Simulation summary

At the r2SCAN level, WBiSbO6 (C2) shows a spontaneous polarization of 111 μC cm⁻², an upper limit of the energy barrier to polarisation reversal of 41.9 meV per atom, a potential-well depth of the polar phase (upper limit) of 31.0 meV per atom, an upper bound on the ideal switching field of 15.0 MV/cm and an energy of the nonpolar reference structure relative to the polar phase of 31.0 meV per atom.